At the r²SCAN+rVV10 level, Ba2GaSnP (P2_1/m, No. 11) (for T = 600 K) shows a phonon frequency at which cumulative κ_lat reaches 50% of the total of 37 cm^-1 and a phonon frequency at which cumulative κ_lat reaches 90% of the total of 77 cm^-1.

According to DFT-r2SCAN, Zn3GaAlSe6 (R3, No. 146) (for T = 300 K) has a phonon frequency at which cumulative κ_lat reaches 50% of the total of 34 cm^-1 and a phonon frequency at which cumulative κ_lat reaches 90% of the total of 58 cm^-1.

At the DFT-r2SCAN level, Mg2CdZn2S5 (I-4m2, No. 119) (for T = 600 K) shows a phonon frequency at which cumulative κ_lat reaches 50% of the total of 43 cm^-1 and a phonon frequency at which cumulative κ_lat reaches 90% of the total of 133 cm^-1.

At the DFT-r2SCAN level, Zr3O (P6322) (at 600 K) shows a phonon frequency at which cumulative κ_lat reaches 50% of the total of 90 cm^-1 and a phonon frequency at which cumulative κ_lat reaches 90% of the total of 153 cm^-1.

At the r²SCAN+U level, LiLa2FeO6 (R-3) (at 300 K) shows a phonon frequency at which cumulative κ_lat reaches 50% of the total of 80 cm^-1 and a phonon frequency at which cumulative κ_lat reaches 90% of the total of 532 cm^-1.

According to DFT-r2SCAN, rubidium tetrafluoroaluminate (Pmmn, No. 59) (for T = 300 K) has a phonon frequency at which cumulative κ_lat reaches 50% of the total of 282 cm^-1 and a phonon frequency at which cumulative κ_lat reaches 90% of the total of 509 cm^-1.

According to DFT-r2SCAN, BaMg2V2O8 (R-3, No. 148) (for T = 600 K) has a phonon frequency at which cumulative κ_lat reaches 50% of the total of 89 cm^-1 and a phonon frequency at which cumulative κ_lat reaches 90% of the total of 364 cm^-1.

According to r²SCAN+U, ZnCr2O6 (C2/m) (at 300 K) has a phonon frequency at which cumulative κ_lat reaches 50% of the total of 87 cm^-1 and a phonon frequency at which cumulative κ_lat reaches 90% of the total of 613 cm^-1.